Computed values

When sphalerite zinc telluride is calculated with r²SCAN+rVV10, the volume of the unit cell is 225.0 Å³ and the number of formula units Z is 4.
When Mo15 Ta1 [Pm-3m, cubic] is calculated with DFT (r2SCAN), the conventional cell volume is 252.0 Å³ and the number of formula units Z is 1.
We ran MACE-MPA-0 (machine-learned potential) on Fe1 Mn1 Ni4 Si2 [P4/mmm, tetragonal] and found that its unit cell volume (Z = 1) is 89.58 Å³.
We ran r²SCAN+rVV10 on C2 Mo2 N3 Ta3 [Amm2, orthorhombic] and found that its unit cell volume (Z = 2) is 211.2 Å³ and its volume per atom is 10.56 Å³.
When Br2 Li4 Sr1 Te2 [P4/mmm, tetragonal] is calculated with DFT-PBE, the unit cell volume (9 atoms) is 270.8 Å³.
When Hf5 Pd3 [P4/mmm, tetragonal] is calculated with MACE-MPA-0 (machine-learned potential), the unit cell volume (8 atoms) is 153.8 Å³.
When Bi1 Cs1 F6 Na2 [R3, rhombohedral] is calculated with hybrid DFT (HSE06), the volume of the unit cell (hexagonal axes, Z = 3) is 535.8 Å³ and the volume per atom is 17.86 Å³.
We ran r²SCAN+rVV10 on Hf1 Pt1 Se6 Zr1 [P3m1, trigonal] and found that its unit cell volume (Z = 1) is 217.0 Å³.
We ran MACE-MPA-0 (machine-learned potential) on Ti2NbAl9 [C2/m] and found that its volume of the unit cell is 372.4 Å³, its number of formula units Z is 2 and its volume per atom is 15.52 Å³.
When Ge1 Hg2 Se4 [Ama2, orthorhombic] is calculated with DFT (LDA), the volume of the unit cell is 727.3 Å³ and the number of formula units Z is 4.
When Co1 Si4 W1 [P4/mmm, tetragonal] is calculated with DFT (r2SCAN), the unit cell volume (Z = 1) is 83.69 Å³ and the volume per atom is 13.95 Å³.
We ran r²SCAN+U on Co1 O2 Rb1 [Pna2_1, orthorhombic] and found that its unit cell volume is 264.2 Å³ and its number of formula units Z is 4.
We ran PET-OMATPES (a learned potential that was trained on r²SCAN), at its own relaxed structure and not DFT's on Heusler Ru2MnGa and found that its cell volume V is 212.2 Å³ and its number of formula units Z is 4.
When La1 Sc1 Si1 [I4/mmm, tetragonal] is calculated with DFT-PBE, the unit cell volume (12 atoms) is 307.1 Å³ and the volume per atom is 25.59 Å³.
We ran DFT (r2SCAN) on Ca2NH [R-3m] and found that its unit cell volume (hexagonal axes) is 191.5 Å³ and its number of atoms in the cell is 12.
We ran r²SCAN+SOC on Zn1 Zr3 [P6_3/mmc, hexagonal] and found that its unit-cell volume (Z = 2) is 164.5 Å³ and its volume per atom is 20.56 Å³.
When Ag4 Au5 Sb1 [P3m1, trigonal] is calculated with DFT-PBEsol, the unit cell volume is 198.2 Å³, the number of formula units Z is 1 and the volume per atom is 19.82 Å³.
When Al1 C2 Nb2 W1 [P6_3mc, hexagonal] is calculated with N12, the volume of the unit cell is 152.3 Å³ and the number of formula units Z is 2.
When TaW10Mo3As [P4/nmm] is calculated with DFT (r2SCAN), the volume of the unit cell (30 atoms) is 480.9 Å³ and the volume per atom is 16.03 Å³.
When Ga1 Sn2 [Fm-3m, cubic] is calculated with DFT-PBE, the unit cell volume (Z = 4) is 338.5 Å³.
When Cs2Se [Pbca] is calculated with DFT (r2SCAN), the unit cell volume (Z = 8) is 1102 Å³ and the volume per atom is 45.90 Å³.
We ran DFT (r2SCAN) on CuPt-ordered GaAlAs2 [R3m, rhombohedral] and found that its unit cell volume (hexagonal axes) is 273.9 Å³, its number of atoms in the cell is 12 and its volume per atom is 22.82 Å³.
We ran DFT (r2SCAN) on Sr2NiO4 [Fd-3m] and found that its cell volume (Z = 8) is 853.4 Å³.
When Fe3Si (triiron silicide) [Pm-3n, cubic] is calculated with SevenNet-l3i5 (machine-learned potential), the conventional cell volume is 90.70 Å³, the number of formula units Z is 2 and the volume per atom is 11.34 Å³.
We ran PBE0+SOC on Cl4 Hg1 Pb1 Tl2 [C2/m, monoclinic] and found that its unit cell volume (Z = 2) is 525.1 Å³.
We ran DFT-PBEsol on Ga8 Sr1 Y1 [C2/m, monoclinic] and found that its cell volume V (20 atoms) is 395.1 Å³.
When Am1 Mo1 O4 [C2/c, monoclinic] is calculated with r²SCAN+U, the cell volume V is 310.8 Å³ and the number of formula units Z is 4.
When La2O3 (lanthanum(III) oxide) [Pbcn, orthorhombic] is calculated with PET-OMat-S+D3(BJ) (machine-learned potential), the unit-cell volume is 340.9 Å³ and the number of atoms in the cell is 20.
When Ag3 F7 Zr1 [Cm, monoclinic] is calculated with DFT (r2SCAN), the unit cell volume (22 atoms) is 319.7 Å³ and the volume per atom is 14.53 Å³.
When MgCu4Tl [F-43m] is calculated with hybrid DFT (HSE06), the conventional cell volume (24 atoms) is 361.7 Å³ and the volume per atom is 15.07 Å³.
We ran PBEsol+SOC on Ir1 Mo1 [P4/mmm, tetragonal] and found that its volume of the unit cell (Z = 1) is 29.08 Å³ and its volume per atom is 14.54 Å³.
When RuO2 (ruthenium oxide) [Pa-3, cubic] is calculated with PET-OMAD-S (machine-learned potential), the cell volume is 111.9 Å³ and the number of formula units Z is 4.